With PET-OMat-S (machine-learned potential), we obtain for Fe₂MnNi₃ (No. 51) a unit cell volume of 136.0 Å³ and a number of formula units Z of 2.
With GGA-PBE, we obtain for CuHfPt₆ (No. 225) a volume of the unit cell (Z = 4) of 501.8 Å³.
Calculations on Fe3CoPdNi (Amm2) with GGA-PBEsol yield a volume of the conventional unit cell (Z = 2) of 139.5 Å³ and a volume per atom of 11.62 Å³.
Calculations on CrNbCN (R3m) with GGA-PBE yield a unit cell volume (hexagonal axes) of 120.6 Å³, a number of formula units Z of 3 and a volume per atom of 10.05 Å³.
With r²SCAN, we obtain for GdH₄NO₁₂P₄ (No. 15) a unit cell volume (Z = 4) of 966.2 Å³.
Calculations on Br₂CaHg (No. 166) with LDA (remark: doubtful: it relaxed to a cell whose proportions differ from the given one's by over 8%) yield a cell volume (hexagonal axes, 12 atoms) of 434.7 Å³ and a volume per atom of 36.22 Å³.
With r²SCAN, we obtain for Co₄FeMn₃ (No. 229) a volume of the conventional unit cell of 183.4 Å³ and a number of atoms in the cell of 16.
With EAM (force field), we obtain for Al₂CuNi (No. 160) (remark: doubtful: it relaxed to a cell whose proportions differ from the given one's by over 8%) a unit-cell volume (hexagonal axes) of 169.3 Å³ and a number of formula units Z of 3.